Computed values

[r2SCAN+U] NiPtO3 [R-3]: highest phonon frequency = 659 cm-1, mean phonon frequency = 386 cm-1, Debye temperature of the mean phonon frequency = 741 K, widest phonon gap = 107 cm-1, zero point energy = 71.9 meV/atom, isochoric specific heat at 298 K = 0.304 J/(g K)
[OFR2] ordered Mg0.5Zn0.5Te [P-31m] (remark: doubtful: the cell and its end members may not have kept one structure): energy of mixing from MgTe and ZnTe in the P63/mmc structure = 23.18 meV/atom
[DFT-PBEsol] V2Pd [P4/nmm], Pd_V (q = 0) (next to 4 Pd and 4 V), 24-atom cell: density of states within about 0.4 eV of the Fermi level = 0.976 states/eV per atom
[DFT (r2SCAN)] ScSnF7 [P2_1]: largest longitudinal e = 0.37 C/m², largest clamped film e31f = 0.40 C/m²